Computed values

r2SCAN+U gives Y3VO6 in Ia-3 (remark: the magnetic order is undecided) a net spin moment of 0.2 μB per atom.
PBEsol gives rubidium cobalt fluoride (RbCoF₃) in P4/mmm (remark: doubtful: it relaxed to a cell whose proportions differ from the given one's by over 8%) a net spin moment of 0.0 μB per atom.
r²SCAN gives Nb₃Sb₂Te₅ in I4̄3m a net spin moment of 0.0 μB per atom.
r²SCAN gives Y₅In₄ in P6₃/mcm a net spin moment of 0.1 μB per atom.
r2SCAN+U predicts that Rb₂MnO₃ in Cmcm has a net spin moment of 0.0 μB per atom.
r²SCAN predicts that zincblende GeSi has a net spin moment of 0.0 μB per atom.
SCAN predicts that MnNiSb₂ in P3̄m1 (remark: not the ground state) has a net spin moment of 1.0 μB per atom.
r²SCAN predicts that Zn₇O₆S in C2 has a net spin moment of 0.0 μB per atom.
HSE06 gives Cu₂WO₄ in P1̄ a net spin moment of 0.0 μB per atom.
r²SCAN predicts that AlRuO₄ in Cmmm has a net spin moment of 0.0 μB per atom.
r2SCAN+U gives Sm₇Mn₉O₂₈ in Pm (remark: 4f moments left out) a net spin moment of 0.6 μB per atom.
r2SCAN+U gives NaPb₂PuO₆ in R3 a net spin moment of 0.1 μB per atom.
r2SCAN+rVV10 predicts that InSnS₃ in R3̄ has a net spin moment of 0.0 μB per atom.
r2SCAN+rVV10 predicts that FrYCuS₃ in Cmcm has a net spin moment of 0.0 μB per atom.
r²SCAN predicts that MoCr₄Al in F4̄3m has a net spin moment of 0.0 μB per atom.
r²SCAN predicts that Na2UPuS4 in P2/m has a net spin moment of 1.0 μB per atom.